DFT results

ScAg5 (P-62m, hexagonal) was studied in r2SCAN, where its heat of formation equals -0.1 eV atom⁻¹.
LaAu2Ga3 (C2/m) was studied in r2SCAN, where its heat of formation equals -0.6 eV atom⁻¹.
Within r2SCAN, MgHg2S2Se (Cmc21, orthorhombic) is found to have a heat of formation of -0.6 eV atom⁻¹.
Ti5S4 (I4/m) was studied in r2SCAN, where its heat of formation equals -1.4 eV atom⁻¹.
Within r2SCAN, NaPb2S3 (Immm, orthorhombic) is found to have a heat of formation of -0.8 eV atom⁻¹.
Within r2SCAN+U, Cr4Sn3Ru(PO4)8 (Cm, monoclinic) is found to have a heat of formation of -2.2 eV atom⁻¹.
URuSb (P-62m, hexagonal) was studied in r2SCAN, where its heat of formation equals -0.5 eV atom⁻¹.
Within r2SCAN, EuAs2O4I (P4/mmm, tetragonal) is found to have a heat of formation of -1.6 eV atom⁻¹.
Within r2SCAN, orthorhombic langbeinite-type Tl2Cd2(SO4)3 is found to have a heat of formation of -1.5 eV atom⁻¹.
Within BEEF-vdW, Pt5Cu2Ni (R-3m, rhombohedral) (remark: doubtful: it includes the strain energy of another functional's geometry) is found to have a heat of formation of 0.0 eV atom⁻¹.
rock-salt LiCl (Fm-3m) was studied in PBE+D3, where its heat of formation equals -2.0 eV atom⁻¹. Experimentally, it has a formation enthalpy of -409.9 kJ/mol, or -2.124 eV/atom (298 K).
Ca4CoNi3Ga8 (Cm) was studied in r2SCAN, where its heat of formation equals -0.5 eV atom⁻¹.